First-principles data

r²SCAN+rVV10 gives C32H26Mn2N4O10 (space group P-1) an effective density of valence states at 300 K of 3.9e+20 per cm³, a distance to the next valence band of its spin of 0.00 eV and a distance to the valence top of the other spin of 1.88 eV.